At the vdW-DF level, CuAu-ordered AgInS$_2$ shows a unit cell volume (4 atoms) of 108.8 Å³. At the PBE level, LuYRh$_2$ (Fm$\bar{3}$m) shows a volume of the unit cell (16 atoms) of 313.8 Å³. At the r2SCAN+rVV10 level, Li$_2$SeCl$_6$ (R$\bar{3}$) shows a volume of the unit cell (hexagonal axes) of 582.1 Å³, a number of atoms in the cell of 27 and a volume per atom of 21.56 Å³. At the MACE-MPA-0 (machine-learned potential) level, Pd$_2$NiAu$_3$Sn$_6$ (C2/m) shows a unit-cell volume of 517.8 Å³ and a number of atoms in the cell of 24. At the PBEsol level, Nb$_5$Pd (Cmmm) shows a cell volume V (Z = 2) of 203.0 Å³. At the HISS level, Pd$_2$Cd$_3$ (P$\bar{3}$m1) shows a cell volume V of 99.44 Å³ and a number of atoms in the cell of 5. At the r2SCAN level, BaGe$_3$ (P6$_3$/mmc) shows a unit cell volume of 206.4 Å³ and a number of formula units Z of 2. According to PET-OMat-S (machine-learned potential), AlIn$_3$As$_4$ (Cm) has a unit cell volume of 447.7 Å³ and a number of formula units Z of 2. According to HSE06, Cd$_4$Al$_3$GaAs$_4$O$_4$ (P1) has a unit cell volume (16 atoms) of 303.8 Å³. According to HSE06, RbAlMo$_2$O$_8$ (P$\bar{3}$m1) has a unit cell volume (12 atoms) of 207.0 Å³. According to r2SCAN+U, monoclinic KCrF$_3$ has a volume of the conventional unit cell of 291.0 Å³ and a number of formula units Z of 4. According to vdW-DF3-opt2, Pb$_2$CdO$_2$I$_2$ (C2/m) has a unit-cell volume (14 atoms) of 355.6 Å³ and a volume per atom of 25.40 Å³. According to PBEsol, AgAuSb (P4/nmm) has a unit cell volume of 123.8 Å³ and a number of atoms in the cell of 6. According to r2SCAN, Gd2Re2C3 (C2/m) has a unit cell volume of 203.7 Å³ and a number of formula units Z of 2. According to PBEsol, SnGeS$_2$ (Cm) has a unit-cell volume (8 atoms) of 171.8 Å³. At the CHGNet 0.3.0 (machine-learned potential) level, CsCl-type FeAl shows a unit cell volume of 23.65 Å³ and a number of atoms in the cell of 2. According to r2SCAN+rVV10, HgCd$_3$ (P$\bar{3}$m1) has a volume of the unit cell of 174.3 Å³ and a number of atoms in the cell of 8. According to r2SCAN, Hf$_8$C$_2$N$_3$ (C2/m) has a unit cell volume (26 atoms) of 378.8 Å³. According to LDA, CaCuPN (P4/nmm) has a unit-cell volume (Z = 2) of 109.1 Å³. According to SevenNet-l3i5 (machine-learned potential), Ca$_2$TaNb$_3$Ru$_6$ (I4mm) has a volume of the conventional unit cell of 416.3 Å³ and a number of formula units Z of 2. At the r2SCAN+rVV10 level, alpha-GeTe (R3m) shows a conventional cell volume (hexagonal axes, Z = 3) of 163.0 Å³. At the PBEsol level, Ag$_4$In (R$\bar{3}$m) shows a unit cell volume (hexagonal axes) of 268.7 Å³, a number of atoms in the cell of 15 and a volume per atom of 17.91 Å³. According to r2SCAN+rVV10+SOC, Mg$_2$Cd$_2$HgTe$_5$ (R3m) has a unit cell volume (hexagonal axes) of 1022 Å³ and a number of atoms in the cell of 30. According to LDA, Cd$_2$B (P$\bar{3}$m1) has a cell volume of 93.21 Å³ and a number of atoms in the cell of 6. At the PBE level, TiWSi4 (F222) shows a cell volume V (Z = 4) of 334.1 Å³. At the MACE-MPA-0 (machine-learned potential) level, LaFeTi$_2$O$_6$ (I$\bar{4}$2m) shows a cell volume of 233.6 Å³ and a number of formula units Z of 2. According to r2SCAN, Ti3SiC2 (P63/mmc) has a cell volume V of 144.1 Å³ and a number of atoms in the cell of 12. According to PBE+U, Tb$_2$CrMnO$_6$ (P2$_1$/c) has a volume of the conventional unit cell of 231.4 Å³ and a number of atoms in the cell of 20. According to r2SCAN, SnSO$_4$ (Pnma) has a volume of the conventional unit cell of 357.4 Å³ and a number of formula units Z of 4. At the PET-OMAD-S (machine-learned potential) level, SrYScTe$_4$ (P2/m) shows a volume of the unit cell (7 atoms) of 241.7 Å³ and a volume per atom of 34.52 Å³. At the r2SCAN level, Hf$_6$CP$_2$ (P2$_1$/c) shows a unit cell volume (Z = 2) of 317.0 Å³. At the PET-OMAD-S (machine-learned potential) level, Mg5Cd3S8 (P222) shows a unit cell volume of 373.2 Å³ and a number of atoms in the cell of 16.